Computed values

Within r²SCAN+rVV10, MgAl2Te4 in P-42m is found to have an avg. Bader charge (Mg) of 1.59 e, an avg. Bader charge (Al) of 1.98 e and an avg. Bader charge (Te) of -1.39 e.
Within r²SCAN+rVV10, Bi3Ca in P-1, No. 2 is found to have an avg. Bader charge (Ca) of 1.39 e and an avg. Bader charge (Bi) of -0.46 e.
Fe2CoGe in P4/mmm was studied in r²SCAN, where its avg. Bader charge (Fe) equals 0.26 e, its avg. Bader charge (Co) equals -0.08 e and its avg. Bader charge (Ge) equals -0.45 e.
Within r²SCAN, In2O3 (indium(III) oxide) in Pnma, No. 62 is found to have an avg. Bader charge (In) of 1.93 e and an avg. Bader charge (O) of -1.29 e.
Within r²SCAN, Co3VNb2 in P63/mmc, No. 194 is found to have an avg. Bader charge (Nb) of 0.86 e, an avg. Bader charge (V) of 0.70 e and an avg. Bader charge (Co) of -0.81 e.
Within r²SCAN, Mo6ScS8 in P1, No. 1 is found to have an avg. Bader charge (Sc) of 1.84 e, an avg. Bader charge (Mo) of 1.00 e and an avg. Bader charge (S) of -0.98 e.
CoFe2 in Cmmm, No. 65 was studied in r²SCAN, where its avg. Bader charge (Fe) equals 0.13 e and its avg. Bader charge (Co) equals -0.26 e.
MnNbF6 in P-1 was studied in r²SCAN+U, where its avg. Bader charge (Mn) equals 1.70 e, its avg. Bader charge (Nb) equals 2.75 e and its avg. Bader charge (F) equals -0.74 e.
Within r²SCAN, Ca3Ga2Al3 in P63/mmc is found to have an avg. Bader charge (Ca) of 1.31 e, an avg. Bader charge (Ga) of -1.86 e and an avg. Bader charge (Al) of -0.07 e.
K2PaUSe4 in P2/m was studied in r²SCAN+rVV10, where its avg. Bader charge (K) equals 0.79 e, its avg. Bader charge (Pa) equals 1.91 e, its avg. Bader charge (U) equals 1.76 e and its avg. Bader charge (Se) equals -1.31 e.
Within r²SCAN, Zn3Pt4Fe in Pmma, No. 51 is found to have an avg. Bader charge (Fe) of 0.90 e, an avg. Bader charge (Pt) of -0.72 e and an avg. Bader charge (Zn) of 0.65 e.
Within r²SCAN, Zn4Pt3PdLa2 in P-4m2, No. 115 is found to have an avg. Bader charge (La) of 1.68 e, an avg. Bader charge (Pd) of -0.55 e, an avg. Bader charge (Pt) of -1.29 e and an avg. Bader charge (Zn) of 0.27 e.
Mn4Na3Te6 in C2/m, No. 12 was studied in r²SCAN+rVV10, where its avg. Bader charge (Na) equals 0.85 e, its avg. Bader charge (Mn) equals 0.91 e and its avg. Bader charge (Te) equals -1.03 e.
Within r²SCAN, alpha-silver metavanadate is found to have an avg. Bader charge (Ag) of 0.79 e, an avg. Bader charge (V) of 2.25 e and an avg. Bader charge (O) of -1.01 e.
Sn2ScY2 in P4/mbm, No. 127 was studied in r²SCAN, where its avg. Bader charge (Y) equals 1.49 e, its avg. Bader charge (Sc) equals 0.96 e and its avg. Bader charge (Sn) equals -1.97 e.
RuTlKCl6 in C2, No. 5 was studied in r²SCAN+rVV10, where its avg. Bader charge (K) equals 0.88 e, its avg. Bader charge (Tl) equals 0.78 e, its avg. Bader charge (Ru) equals 1.42 e and its avg. Bader charge (Cl) equals -0.51 e.